Y3PdPt2In3 (P-62m); r²SCAN (remark: metallic, and in good metals electrons carry most of the heat); electronic thermal conductivity from the Wiedemann–Franz law at room temperature 18 W/m·K; Pugh ratio (K/G) 2.72; longitudinal wave velocity 4.07 km/s; shear sound velocity 2.02 km/s; average sound speed v_avg 2.27 km/s; Debye temperature θD 243 K; κL,min 0.58 W/m·K
GdCo2B2 (I4/mmm); r²SCAN (remark: metallic, and in good metals electrons carry most of the heat); κe at room temperature (Wiedemann–Franz, PBEsol) 56 W/m·K; Pugh ratio (K/G) 1.39; longitudinal wave velocity 6.01 km/s; shear sound velocity 3.64 km/s; average sound speed v_avg 4.02 km/s; Debye temperature θD 523 K; κL,min 1.4 W/m·K